BaFeSi2O6 [C2/c] by r²SCAN+U => net magnetic moment 0.00 μB per formula unit
NiPt2 intermetallic [P-3m1] by PBEsol => net magnetic moment 1.34 μB per formula unit
magnesium zinc nitride Mg2ZnN2 [R-3m] by r²SCAN => net magnetic moment 0.00 μB per formula unit
magnesium copper arsenide MgCuAs [Pnma] by r²SCAN => net magnetic moment 0.00 μB per formula unit
MnFe2 [P-3m1] by PBEsol (remark: another spin order may be lower) => net magnetic moment 4.87 μB per formula unit
molybdenum manganese antimonide MoMnSb2 [P2_1/m] by r²SCAN => net magnetic moment 0.00 μB per formula unit
HfVO4 [Cmmm] by r²SCAN+rVV10 (remark: other calculations of this phase find no net moment) => net magnetic moment 1.00 μB per formula unit
α-NbO2 [I4_1/a] by r²SCAN => net magnetic moment 0.00 μB per formula unit
neodymium titanium oxide Nd2Ti2O7 [P2_1] by r²SCAN (remark: 4f moments left out) => net magnetic moment 0.00 μB per formula unit
thallium zinc technetium fluoride Tl2Zn3TcF12 [R-3m] by r²SCAN => net magnetic moment 3.00 μB per formula unit
lanthanum niobium oxide La5Nb2O12 [C2/m] by r²SCAN => net magnetic moment 0.00 μB per formula unit
Fe3Au5 intermetallic [P2/m] by HSE06 (remark: not the ground state) => net magnetic moment 0.00 μB per formula unit
iron cobalt silicide Fe3Co3Si2 [R3m] by LDA => net magnetic moment 9.64 μB per formula unit
SrAu2Al3 intermetallic [P6/mmm] by PBE => net magnetic moment 0.00 μB per formula unit
zirconium tungsten oxide Zr2WO7 [P2_1] by r²SCAN+rVV10 => net magnetic moment 0.00 μB per formula unit
Pr3Tm3AuBi2 [P-62m] by r²SCAN (remark: 4f moments left out) => net magnetic moment 4.92 μB per formula unit
Y2C electride [R-3m] by r²SCAN => net magnetic moment 0.29 μB per formula unit
Mn(CO3)2 [P21/c] by r²SCAN+U => net magnetic moment 3.00 μB per formula unit
CaTh(AsO4)2 [I-4m2] by r²SCAN => net magnetic moment 0.00 μB per formula unit
vanadium tin oxide VSn2O6 [P4_2/mnm] by PBEsol (remark: not the ground state) => net magnetic moment 1.00 μB per formula unit
indium zirconium nitride InZr3N5 [Cmcm] by r²SCAN+rVV10 => net magnetic moment 0.00 μB per formula unit
Sr2Pb2GdCu3O8 [P4/mmm] by r²SCAN => net magnetic moment 0.00 μB per formula unit
Fe8Si3O16 [Pm] by r²SCAN+U => net magnetic moment 26.00 μB per formula unit
CuCd(SeO3)2 [P21/c] by HSEsol (remark: in its own antiferromagnetic order) => net magnetic moment 0.00 μB per formula unit